DFT results

[GW (G₀W₀@HSE06)] Cu₂HgSiTe₃S (Cm): quasiparticle weight at valence top = 0.76, quasiparticle weight at conduction bottom = 0.79
[GW (G₀W₀@HSE06)] BaPtRhO₆ (P312): quasiparticle weight at valence top = 0.69, quasiparticle weight at conduction bottom = 0.67
[GW (G₀W₀@r2SCAN)] double perovskite strontium copper tellurate: quasiparticle weight at valence top = 0.68, quasiparticle weight at conduction bottom = 0.66
[GW (G₀W₀@HSE06)] Ag₂SnTe₂Se (Cmc2₁): quasiparticle weight at valence top = 0.74, quasiparticle weight at conduction bottom = 0.75
[GW (G₀W₀@r2SCAN)] BiCuO2 (P21/m): quasiparticle weight at valence top = 0.69, quasiparticle weight at conduction bottom = 0.79